First-principles data

Crystal, Space group, Case, Method, Remark, Sommerfeld constant [mJ/(mol K²)]
Al6CoGe2, P-62m, "P-62m ordered phase, 50% dissimilar pairs", PBEsol+DMFT, -, 4.401
Ti3V2N4, C2/m, at 4 GPa, PBEsol+DMFT, -, 5.625
Ge2Hf2Ru, P4/mbm, -, PBEsol+DMFT, -, 3.380
T′-phase CuLa2O4, -, biaxially strained by -1% in the (001) plane, PBEsol+DMFT, -, 2.821
AlCd11Fe2, Cm, -, PBEsol+DMFT, -, 113.90
Ni5Ga3, Cmmm, -, PBEsol+DMFT, -, 13.464
C2TiZr2, Immm, biaxially strained by +1% in the (001) plane, PBEsol+DMFT, -, 6.895
MgYNiCu, F-43m, -, PBEsol+DMFT, -, 6.744
CoNi6Pt, P-6m2, -, PBEsol+DMFT, -, 183.84
Pd4Ag2Hg, Immm, -, PBEsol+DMFT, -, 6.972
(110)-oriented MnTiW2 surface, F-43m, film 6.5 angstroms in thickness, PBEsol+DMFT, -, 24.832
Mo2CrNiN, P4/mmm, on the lattice of Mo2CrPtN, PBEsol+DMFT, -, 20.865
KTcCl6, R-3m, +2.25% shear strain between [1-100] and [11-20], PBEsol+DMFT, -, 60.352
L21 AlCo2Nb, -, -, PBEsol+DMFT, -, 25.900
Co3NbTi2, P4/mmm, -, PBEsol+DMFT, -, 17.502
Mn2Al, I4/mcm, -, PBEsol+DMFT, not the ground state, 14.730
Al2Co2NbRu2Ta, P-4m2, 1/1 SL, PBEsol+DMFT, -, 36.624
Al3Co4Ni, P4mm, shear strain of +3.38% between the [001] and [100] directions, PBEsol+DMFT, -, 155.60
Al5Rh, P4/mmm, -, PBEsol+DMFT, -, 4.980
(001)-oriented GeNiV surface, Pnma, film 3.5 angstroms in thickness, PBEsol+DMFT, -, 10.617
C14 Co2Ta, P6_3/mmc, +4.5% strain applied along the [11-20] axis, PBEsol+DMFT, -, 14.292
NbFePt2, P4/mmm, -, PBEsol+DMFT, -, 20.320
InTi3, Pm-3m, -, PBEsol+DMFT, -, 12.816
Co4Ni3Pt, P3m1, -, PBEsol+DMFT, -, 111.84